Simulation summary

Crystal  Space group  Case  Method  Remark  Result
MnAlCr4S8  F-43m  -  r2SCAN  -  single-axis rms displacement u_rms (Mn, 298 K) 0.089 angstrom; single-axis rms displacement u_rms (Al, 298 K) 0.082 angstrom; single-axis rms displacement u_rms (Cr, 298 K) 0.079 angstrom; single-axis rms displacement u_rms (S, 298 K) 0.083 angstrom
Na4OBr2  I4/mmm  -  r2SCAN  -  shortest Na–O bond length 2.24 angstrom; shortest Na–Br bond length 2.93 angstrom
amorphous Sn–Zn–Ga–O (25.4 at.% Sn, 9.2 at.% Zn, 2.2 at.% Ga and 63.2 at.% O)  -  -  r²SCAN+rVV10  a learned potential made the glass  specific heat capacity in the harmonic approximation at 100 K 0.169 J g⁻¹ K⁻¹; specific heat capacity in the harmonic approximation at 150 K 0.251 J g⁻¹ K⁻¹; specific heat capacity in the harmonic approximation at 200 K 0.315 J g⁻¹ K⁻¹; specific heat capacity in the harmonic approximation at 250 K 0.363 J g⁻¹ K⁻¹; specific heat capacity in the harmonic approximation at 300 K 0.397 J g⁻¹ K⁻¹; specific heat capacity in the harmonic approximation at 400 K 0.442 J g⁻¹ K⁻¹
C9H7Sb3  P-1  -  r²SCAN+D3(BJ)  -  density ρ 3.343 g/cm3; average nearest-neighbor distance 1.317 angstrom; unit cell dimension a 3.489 angstrom; lattice constant b 9.417 angstrom; lattice constant c 14.77 angstrom; average Sb-site bond length (first coordination sphere) 2.173 angstrom
NaO2Cl  C2/c  (100) surface, slab thickness = 8.7 Å  LDA  doubtful: it includes the strain energy of another functional's geometry  surface formation energy 0.3 J/m2
LiSrP  Cmcm  -  PBEsol  doubtful: differences from other cells or methods may come from unequal k-meshes, smearings or other settings  average linear thermal expansion coefficient at 300 K 12.77 10⁻⁶/K; mode-averaged Grüneisen parameter at T = 300 K 1.054
YZr5N8  I-4  -  r2SCAN  -  density ρ 6.84 g/cm3; energy above the convex hull of competing phases 183 meV atom⁻¹; cohesive energy Ec 6.69 eV per atom; N(EF) 0.35 per eV per atom
CrB3  R-3m  -  r2SCAN  -  density ρ 4.436 g/cm3; average nearest-neighbor distance 1.827 angstrom; unit cell dimension a 5.127 angstrom; lattice constant c 8.327 angstrom; mean Cr-site bond distance (CN = 12) 2.202 angstrom
LiEu2(CN2)Br3  Fd-3m  (100) surface, half a layer of Br termination above Br  r2SCAN  -  offset of the empty surface band minimum below the bulk CBM 0.17 eV; average surface stress (fxx + fyy)/2 (positive in tension) 0.3 N/m
TcClF3  I4mm  -  r²SCAN+rVV10  -  atomic volume 18 Å3/atom
Nb2Mo3  R-3m  -  LDA  -  atomic volume 16 Å3/atom
ZrCr3  R-3m  -  r2SCAN  -  minimum Cr–Cr interatomic distance 2.44 angstrom; shortest Zr–Cr bond length 2.94 angstrom